Q: What does r2SCAN give for Mo$_4$N$_3$ in I4/mmm?
A: The cell volume V is 154.7 Å³ and the number of formula units Z is 2.

Q: What does PET-OMAD-S (machine-learned potential) give for CdZn$_4$Te$_5$ in I-4m2?
A: The cell volume V (20 atoms) is 583.6 Å³.

Task: estimate the MACE-MPA-0 (machine-learned potential) result for Ba$_2$SnPbO$_6$ in P4/mmm.
Answer: cell volume V 155.9 Å³ and number of atoms in the cell 10

Q: What does HISS give for MgHf$_2$Pd$_3$ in P4/mmm?
A: The cell volume V is 106.7 Å³ and the number of atoms in the cell is 6.

Q: What does WC give for Al2Cu in P-3m1?
A: The cell volume V (3 atoms) is 43.34 Å³.

Task: estimate the PET-MAD-S 1.6 (machine-learned potential) result for W$_2$MoSi$_3$Ge$_3$ in C2.
Answer: cell volume V 253.6 Å³ and number of formula units Z 2

Task: estimate the optB88-vdW result for Y3RuZn2 in P4/mmm.
Answer: cell volume V (6 atoms) 129.5 Å³

Task: estimate the r2SCAN0 result for Sc$_5$Pb$_3$ in P6$_3$/mcm.
Answer: cell volume V 383.7 Å³, number of formula units Z 2 and volume per atom 23.98 Å³

Task: estimate the r2SCAN result for NaLi$_3$Np$_2$Se$_6$ in C2/m.
Answer: cell volume V 567.1 Å³ and number of formula units Z 2

Q: What does PBEsol give for Nb$_6$AlIn$_2$C$_3$ in Cm?
A: The cell volume V (24 atoms) is 362.1 Å³.

Q: What does r2SCAN give for Ba$_2$Ca$_3$Si$_2$N$_6$ in C2/c?
A: The cell volume V is 843.4 Å³, the number of atoms in the cell is 52 and the volume per atom is 16.22 Å³.

Q: What does r2SCAN give for Sc$_3$B$_3$NH in R-3m?
A: The cell volume V (hexagonal axes) is 485.8 Å³ and the number of atoms in the cell is 48.

Q: What does r2SCAN give for orthorhombic BIT in Aea2?
A: The cell volume V (76 atoms) is 981.2 Å³.

Task: estimate the PET-OMAD-S (machine-learned potential) result for YAgSe$_2$ in P3m1.
Answer: cell volume V 101.0 Å³ and number of formula units Z 1

Q: What does PBEsol give for ordered Cs0.5Rb1.5Te0.5S0.5Se2 in No. 8?
A: The cell volume V is 677.5 Å³, the number of atoms in the cell is 20 and the volume per atom is 33.88 Å³.

Q: What does r2SCAN give for Li7N2Cl in C2/m?
A: The cell volume V is 452.8 Å³ and the number of formula units Z is 4.

Q: What does r2SCAN give for Tb$_2$Pd$_2$In in P4/mbm?
A: The cell volume V (Z = 2) is 219.7 Å³.

Task: estimate the SevenNet-l3i5+D3(BJ) (machine-learned potential) result for wurtzite cadmium(II) telluride.
Answer: cell volume V 139.4 Å³, number of atoms in the cell 4 and volume per atom 34.84 Å³

Task: estimate the rigid-ion Morse (force field) result for SnSi$_2$O$_6$ in C2 (remark: doubtful: it relaxed to a cell whose proportions differ from the given one's by over 8%).
Answer: cell volume V 266.9 Å³ and number of atoms in the cell 18

Task: estimate the PBEsol result for ThAlSi in P-6m2.
Answer: cell volume V (Z = 1) 63.60 Å³

Q: What does r2SCAN give for KGe$_3$P$_3$ in Pmc2$_1$?
A: The cell volume V (Z = 2) is 360.1 Å³ and the volume per atom is 25.72 Å³.

Task: estimate the HSE06 result for RhCd$_3$Cu$_4$ in I4/mmm.
Answer: cell volume V (Z = 2) 245.2 Å³

Task: estimate the r2SCAN result for Fe2SbTe3 in Pm.
Answer: cell volume V (Z = 1) 128.1 Å³

Task: estimate the PBEsol result for SiGe in P3m1.
Answer: cell volume V 131.2 Å³ and number of formula units Z 3

Task: estimate the MACE-MPA-0 (machine-learned potential) result for Ti$_2$Co$_4$GaAl in P4/mmm.
Answer: cell volume V (8 atoms) 99.14 Å³ and volume per atom 12.39 Å³

Q: What does r2SCAN+D3(BJ) give for HfZr2Se5S in Cm?
A: The cell volume V is 450.3 Å³ and the number of atoms in the cell is 18.

Task: estimate the EAM (force field) result for PtCu in Pmmn.
Answer: cell volume V (Z = 2) 51.57 Å³

Task: estimate the r2SCAN result for HgZn$_3$Se$_4$ in P3m1.
Answer: cell volume V 194.2 Å³ and number of formula units Z 1

Q: What does PBE give for Cu2ZnSnSe4 in Pmm2?
A: The cell volume V (8 atoms) is 192.5 Å³.

Task: estimate the PBE result for W$_2$PtNi in Pmmm.
Answer: cell volume V (4 atoms) 58.38 Å³

Task: estimate the r2SCAN result for Na$_2$Mn$_2$GaTe$_5$ in C2.
Answer: cell volume V (20 atoms) 644.2 Å³ and volume per atom 32.21 Å³

Task: estimate the PBE result for Al$_3$CrO$_6$ in R3.
Answer: cell volume V (hexagonal axes, 30 atoms) 271.8 Å³ and volume per atom 9.060 Å³